r2SCAN + spin-orbit coupling run on SrS2 in I4/mcm finished: S_undoped(900 K) with DOS scattering = 720 uV/K
HSE06 + spin-orbit coupling run on TlPt5As in P4/mmm finished: S_undoped(300 K) with DOS scattering = 16 uV/K, S_undoped(600 K) with DOS scattering = 17 uV/K, S_undoped(900 K) with DOS scattering = 15 uV/K
HSE06 + spin-orbit coupling run on AgIn5S8 in F-43m finished: S_undoped(600 K) with DOS scattering = -684 uV/K, S_undoped(900 K) with DOS scattering = -427 uV/K
r2SCAN + spin-orbit coupling run on Al2Se5 in C2/m finished: S_undoped(900 K) with DOS scattering = -530 uV/K
r2SCAN + spin-orbit coupling run on GaZn2AgSe4 in I-42m finished: S_undoped(900 K) with DOS scattering = -648 uV/K
r2SCAN + spin-orbit coupling run on Bi4Ca3Ba2 in P21/c (remark: The undoped crystal's own electrons and holes change the coefficient by 10 μV/K or more up to 10¹⁸ per cm³ at 300 K, up to 10¹⁹ at 600 K and up to 10²⁰ at 900 K, and the second set's often at heavier doping and lower temperature too. Those values hang on the gap, and on giving electrons and holes the same relaxation time. r2SCAN usually makes a gap too narrow. HSE06 gives these bands a gap of 0.31 eV) finished: S_undoped(300 K) with DOS scattering = 311 uV/K, S_undoped(600 K) with DOS scattering = 212 uV/K, S_undoped(900 K) with DOS scattering = 159 uV/K
HSE06 + spin-orbit coupling run on NbNaS2 in P63/mmc finished: S_undoped(600 K) with DOS scattering = 702 uV/K, S_undoped(900 K) with DOS scattering = 448 uV/K
r2SCAN + spin-orbit coupling run on LaBiS3 in P21/m (remark: The undoped crystal's own electrons and holes change the coefficient by 10 μV/K or more up to 10¹⁸ per cm³ at 900 K, and the second set's often at heavier doping and lower temperature too. Those values hang on the gap, and on giving electrons and holes the same relaxation time. r2SCAN usually makes a gap too narrow. HSE06 gives these bands a gap of 1.32 eV) finished: S_undoped(600 K) with DOS scattering = -754 uV/K, S_undoped(900 K) with DOS scattering = -472 uV/K
r2SCAN + spin-orbit coupling run on BaGe in Cmcm (remark: The undoped crystal's own electrons and holes change the coefficient by 10 μV/K or more up to 10²⁰ per cm³ at 300 K, up to 10²¹ at 600 K and up to 10²¹ at 900 K, and the second set's often at heavier doping and lower temperature too. Those values, of which some even have their sign reversed, hang on the overlap, and on giving electrons and holes the same relaxation time. r2SCAN can close a real gap. HSE06 gives these bands no gap) finished: S_undoped(300 K) with DOS scattering = 42 uV/K, S_undoped(600 K) with DOS scattering = 51 uV/K, S_undoped(900 K) with DOS scattering = 45 uV/K
r2SCAN + spin-orbit coupling run on Pd2Ni2Zr3Sb4 in Pm (remark: The undoped crystal's own electrons and holes change the coefficient by 10 μV/K or more up to 10²¹ per cm³ at 300 K, up to 10²¹ at 600 K and up to 10²¹ at 900 K, and the second set's often at heavier doping and lower temperature too. Those values, of which some even have their sign reversed, hang on the overlap, and on giving electrons and holes the same relaxation time. HSE06 gives these bands no gap) finished: S_undoped(300 K) with DOS scattering = 21 uV/K, S_undoped(600 K) with DOS scattering = 28 uV/K, S_undoped(900 K) with DOS scattering = 25 uV/K
r2SCAN + spin-orbit coupling run on ZnSr2SbP in Cmc21 (remark: The undoped crystal's own electrons and holes change the coefficient by 10 μV/K or more up to 10¹⁸ per cm³ at 600 K and up to 10¹⁹ at 900 K, and the second set's often at heavier doping and lower temperature too. Those values hang on the gap, and on giving electrons and holes the same relaxation time. r2SCAN usually makes a gap too narrow. HSE06 gives these bands a gap of 0.62 eV) finished: S_undoped(300 K) with DOS scattering = 567 uV/K, S_undoped(600 K) with DOS scattering = 294 uV/K, S_undoped(900 K) with DOS scattering = 196 uV/K
r2SCAN + spin-orbit coupling run on Pd3Ca2Ge in R-3m (remark: The undoped crystal's own electrons and holes change the coefficient by 10 μV/K or more up to 10²¹ per cm³ at 300 K, up to 10²¹ at 600 K and up to 10²¹ at 900 K, and the second set's often at heavier doping and lower temperature too. Those values, of which some even have their sign reversed, hang on the overlap, and on giving electrons and holes the same relaxation time) finished: S_undoped(300 K) with DOS scattering = 0 uV/K, S_undoped(600 K) with DOS scattering = 4 uV/K, S_undoped(900 K) with DOS scattering = 6 uV/K
r2SCAN + spin-orbit coupling run on NdKTe2 in R-3m finished: S_undoped(600 K) with DOS scattering = 629 uV/K, S_undoped(900 K) with DOS scattering = 339 uV/K
r2SCAN + spin-orbit coupling run on WBaN3 in C2/m (remark: The undoped crystal's own electrons and holes change the coefficient by 10 μV/K or more up to 10¹⁸ per cm³ at 900 K, and the second set's often at heavier doping and lower temperature too. Those values hang on the gap, and on giving electrons and holes the same relaxation time. r2SCAN usually makes a gap too narrow. HSE06 gives these bands a gap of 2.02 eV) finished: S_undoped(900 K) with DOS scattering = -128 uV/K
r2SCAN + spin-orbit coupling run on ZrCu2S3 in C2/m (remark: The undoped crystal's own electrons and holes change the coefficient by 10 μV/K or more up to 10¹⁸ per cm³ at 600 K and up to 10¹⁹ at 900 K, and the second set's often at heavier doping and lower temperature too. Those values, of which some even have their sign reversed, hang on the gap, and on giving electrons and holes the same relaxation time. r2SCAN usually makes a gap too narrow) finished: S_undoped(600 K) with DOS scattering = -557 uV/K, S_undoped(900 K) with DOS scattering = -391 uV/K
HSE06 + spin-orbit coupling run on Ag3YSe3 in R-3 finished: S_undoped(900 K) with DOS scattering = -831 uV/K
r2SCAN + spin-orbit coupling run on 3R-MoSe2 in R3m (remark: The undoped crystal's own electrons and holes change the coefficient by 10 μV/K or more up to 10¹⁸ per cm³ at 900 K, and the second set's often at heavier doping and lower temperature too. Those values hang on the gap, and on giving electrons and holes the same relaxation time. r2SCAN usually makes a gap too narrow. HSE06 gives these bands a gap of 1.37 eV) finished: S_undoped(600 K) with DOS scattering = 508 uV/K, S_undoped(900 K) with DOS scattering = 406 uV/K
HSE06 + spin-orbit coupling run on In4S3 in Pnnm finished: S_undoped(600 K) with DOS scattering = -651 uV/K, S_undoped(900 K) with DOS scattering = -498 uV/K
HSE06 + spin-orbit coupling run on 4H-SnSe2 in P63mc finished: S_undoped(600 K) with DOS scattering = -866 uV/K, S_undoped(900 K) with DOS scattering = -597 uV/K
r2SCAN + spin-orbit coupling run on La4YN5 in I4 (remark: The undoped crystal's own electrons and holes change the coefficient by 10 μV/K or more up to 10¹⁹ per cm³ at 600 K and up to 10²⁰ at 900 K, and the second set's often at heavier doping and lower temperature too. Those values, of which some even have their sign reversed, hang on the gap, and on giving electrons and holes the same relaxation time. r2SCAN usually makes a gap too narrow. HSE06 gives these bands a gap of 0.92 eV) finished: S_undoped(300 K) with DOS scattering = -763 uV/K, S_undoped(600 K) with DOS scattering = -406 uV/K, S_undoped(900 K) with DOS scattering = -280 uV/K
r2SCAN + spin-orbit coupling run on Ta4Ir5Sb5 in I-4 (remark: The undoped crystal's own electrons and holes change the coefficient by 10 μV/K or more up to 10¹⁸ per cm³ at 900 K, and the second set's often at heavier doping and lower temperature too. Those values hang on the gap, and on giving electrons and holes the same relaxation time. HSE06 gives these bands a gap of 1.53 eV) finished: S_undoped(600 K) with DOS scattering = -778 uV/K, S_undoped(900 K) with DOS scattering = -536 uV/K
HSE06 + spin-orbit coupling run on Ca6Sn2NF in Fm-3m finished: S_undoped(300 K) with DOS scattering = 54 uV/K, S_undoped(600 K) with DOS scattering = 15 uV/K, S_undoped(900 K) with DOS scattering = -5 uV/K
HSE06 + spin-orbit coupling run on Ir4Si5 in P21/m finished: S_undoped(300 K) with DOS scattering = -7 uV/K, S_undoped(600 K) with DOS scattering = -17 uV/K, S_undoped(900 K) with DOS scattering = -26 uV/K
r2SCAN + spin-orbit coupling run on ZrP2Se6 in R3 finished: S_undoped(900 K) with DOS scattering = 45 uV/K
r2SCAN + spin-orbit coupling run on Y2Se3 in C2/m finished: S_undoped(900 K) with DOS scattering = -294 uV/K
HSE06 + spin-orbit coupling run on BaB6 in Pm-3m finished: S_undoped(300 K) with DOS scattering = -378 uV/K, S_undoped(600 K) with DOS scattering = -252 uV/K, S_undoped(900 K) with DOS scattering = -214 uV/K
HSE06 + spin-orbit coupling run on SnAg4P10 in R3m finished: S_undoped(300 K) with DOS scattering = -89 uV/K, S_undoped(600 K) with DOS scattering = -88 uV/K, S_undoped(900 K) with DOS scattering = -84 uV/K
r2SCAN + spin-orbit coupling run on La2H5 in I41/amd (remark: The undoped crystal's own electrons and holes change the coefficient by 10 μV/K or more up to 10²¹ per cm³ at 300 K, up to 10²¹ at 600 K and up to 10²¹ at 900 K, and the second set's often at heavier doping and lower temperature too. Those values, of which some even have their sign reversed, hang on the overlap, and on giving electrons and holes the same relaxation time. r2SCAN can close a real gap. HSE06 gives these bands no gap) finished: S_undoped(300 K) with DOS scattering = 18 uV/K, S_undoped(600 K) with DOS scattering = 19 uV/K, S_undoped(900 K) with DOS scattering = 14 uV/K
r2SCAN + spin-orbit coupling run on Cu2Te2Se5 in C2/m (remark: The undoped crystal's own electrons and holes change the coefficient by 10 μV/K or more up to 10²¹ per cm³ at 300 K, up to 10²¹ at 600 K and up to 10²¹ at 900 K, and the second set's often at heavier doping and lower temperature too. Those values hang on the overlap, and on giving electrons and holes the same relaxation time. r2SCAN can close a real gap) finished: S_undoped(300 K) with DOS scattering = 3 uV/K, S_undoped(600 K) with DOS scattering = 8 uV/K, S_undoped(900 K) with DOS scattering = 3 uV/K
r2SCAN + spin-orbit coupling run on ordered GeTe0.75Se0.25 in R3m (remark: The undoped crystal's own electrons and holes change the coefficient by 10 μV/K or more up to 10¹⁹ per cm³ at 600 K and up to 10²⁰ at 900 K, and the second set's often at heavier doping and lower temperature too. Those values hang on the gap, and on giving electrons and holes the same relaxation time. r2SCAN usually makes a gap too narrow. HSE06 gives these bands a gap of 0.42 eV) finished: S_undoped(300 K) with DOS scattering = -109 uV/K, S_undoped(600 K) with DOS scattering = -95 uV/K, S_undoped(900 K) with DOS scattering = -64 uV/K
r2SCAN + spin-orbit coupling run on InY3C in Pm-3m (remark: The undoped crystal's own electrons and holes change the coefficient by 10 μV/K or more up to 10²⁰ per cm³ at 300 K, up to 10²⁰ at 600 K and up to 10²¹ at 900 K, and the second set's often at heavier doping and lower temperature too. Those values, of which some even have their sign reversed, hang on the overlap, and on giving electrons and holes the same relaxation time. r2SCAN can close a real gap. HSE06 gives these bands no gap) finished: S_undoped(300 K) with DOS scattering = 14 uV/K, S_undoped(600 K) with DOS scattering = 2 uV/K, S_undoped(900 K) with DOS scattering = -13 uV/K
r2SCAN + spin-orbit coupling run on FeSi-type RuSi in P213 (remark: The undoped crystal's own electrons and holes change the coefficient by 10 μV/K or more up to 10¹⁹ per cm³ at 300 K, up to 10²¹ at 600 K and up to 10²¹ at 900 K, and the second set's often at heavier doping and lower temperature too. Those values, of which some even have their sign reversed, hang on the gap, and on giving electrons and holes the same relaxation time. HSE06 gives these bands a gap of 0.64 eV) finished: S_undoped(300 K) with DOS scattering = 186 uV/K, S_undoped(600 K) with DOS scattering = 68 uV/K, S_undoped(900 K) with DOS scattering = 57 uV/K